{"formula": "Ca2ZrMoO6", "sg": "P-1", "xc": "r2SCAN+U", "antiferromagnetic transition temperature [K]": 50, "magnetic transition temperature from mean-field theory (MFT) [K]": 68, "Curie–Weiss θ [K]": -75, "bandwidth of the spin-wave dispersion [meV]": 19, "highest magnon speed [km/s]": 11, "minimum magnon velocity v_min [km/s]": 6.6}
{"formula": "SrMgCo2F8", "sg": "P2/m", "xc": "r2SCAN+U", "antiferromagnetic transition temperature [K]": 5.6, "magnetic transition temperature from mean-field theory (MFT) [K]": 21, "Curie–Weiss θ [K]": -8.6, "bandwidth of the spin-wave dispersion [meV]": 4.4, "highest magnon speed [km/s]": 1.5, "minimum magnon velocity v_min [km/s]": 0.06}